MgAuZn2Se4 (I-42m); r2SCAN+SOC; cell volume 387.2 Å³; number of atoms in the cell 16